Simulation summary

Within r²SCAN+rVV10, S7Ta3TeW in Pm, no. 6 is found to have a unit cell volume (Z = 1) of 244.3 Å³.
Ba2OTe in P4/nmm was studied in DFT-r2SCAN, where its unit cell volume equals 258.8 Å³ and its number of atoms in the cell equals 8.